DFT results

Task: estimate the r2SCAN+DMFT at 600 K with no U on the anions and a fixed double counting, paramagnetic, from the conductivity under 0.5 eV result for CoV$_{2}$Se$_{4}$ (space group C2/m) (remark: as a metal, which may be false).
Answer: DMFT plasma energy from the partial conductivity sum rule with a cutoff of 0.5 eV 2.61 eV